First-principles data

[rev-vdW-DF2] HgVO3 (space group #2): volume of the conventional unit cell = 146.9 Å³, number of atoms in the cell = 10
[PET-OMAD-S (machine-learned potential)] InNaO (space group P4/mmm): volume of the conventional unit cell = 50.14 Å³, number of formula units Z = 1
[HSE06+D3] C10H6In2F4N4 (space group #12): volume of the conventional unit cell = 672.5 Å³, number of atoms in the cell = 52
[r²SCAN+D3(BJ)] YAlSe3 (space group #156): volume of the conventional unit cell = 132.5 Å³, number of atoms in the cell = 5